DFT results

BaSrCu2S2F2 (P4mm) / PET-MAD-S 1.6 (machine-learned potential) / single-crystal elastic constant C44: 36.32 GPa / isotropic Poisson ratio (VRH): 0.302 / longitudinal wave velocity of the polycrystalline aggregate: 4.542 km/s / polycrystalline shear wave velocity: 2.418 km/s / elastic Debye temperature θD: 307.8 K
GaIn2P2Sb (I-4m2, tetragonal) / PET-OMat-S (machine-learned potential) / single-crystal elastic constant C44: 30.04 GPa / isotropic Poisson ratio (VRH): 0.296 / hardness (Vickers, empirical estimate): 3.691 GPa / longitudinal wave velocity of the polycrystalline aggregate: 4.168 km/s / polycrystalline shear wave velocity: 2.242 km/s / elastic Debye temperature θD: 246.9 K